DFT results

Task: estimate the r2SCAN meta-GGA result for Cd3Fe3VO8 (space group C2/m) (remark: another spin order may be lower).
Answer: magnetic moment 2.82 μB/formula unit

Q: What does r2SCAN meta-GGA give for monoclinic cesium copper tin fluoride (Cs2Cu3SnF12) (space group #14)?
A: The magnetic moment is 0.00 μB/formula unit.